With HSE06 hybrid DFT, we obtain for Ba6Co11Ga2O26 (space group P-3m1) a calculated VBM–CBM gap of 2.34 eV.